{"formula": "Ti₈CuAg₃", "sg": "#123", "xc": "DFT-r2SCAN", "temperature coefficient of resistance (TCR) at 300 K [% per K]": 0.37, "ρ(77 K) [uOhm cm]": 5.8, "electrical resistivity ρ at 300 K of a 8 nm wire oriented along the most favourable of the three axes [uOhm cm]": 45, "current-weighted average electron MFP ⟨ℓ⟩ at 300 K [nm]": 6.0, "Drude momentum relaxation time at 300 K [fs]": 14, "Wiedemann–Franz electronic thermal conductivity at 300 K [W/mK]": 19}
{"formula": "TiTaN", "sg": "#156", "xc": "DFT-r2SCAN", "temperature coefficient of resistance (TCR) at 300 K [% per K]": 0.43, "ρ(77 K) [uOhm cm]": 1.9, "electrical resistivity ρ at 300 K of a 8 nm wire oriented along the most favourable of the three axes [uOhm cm]": 39, "current-weighted average electron MFP ⟨ℓ⟩ at 300 K [nm]": 12, "Drude momentum relaxation time at 300 K [fs]": 22, "Wiedemann–Franz electronic thermal conductivity at 300 K [W/mK]": 38}